Computed values

MnBaO<sub>3</sub> in P6<sub>3</sub>mc, no. 186 / revPBE (remark: in its own antiferromagnetic order) / total magnetic moment: 0.00 μB/formula unit
NiCsO<sub>3</sub> in P6<sub>3</sub>/mmc, no. 194 / r²SCAN+U / net magnetic moment per formula unit: 1.0 μB
VBr<sub>3</sub> in R-3, no. 148 / r2SCAN (remark: other calculations of this phase find no net moment) / magnetic moment: 2.0 μB per formula unit
Ni4Sn2As2O13 in Imm2 / r2SCAN / net moment: 0.00 μB/formula unit